First-principles data

[r²SCAN+rVV10] NiScAlS4 (space group Cm): density = 3.50 g/cm³, energy above competing phases = 76 meV/atom, cohesive energy = 4.91 eV/atom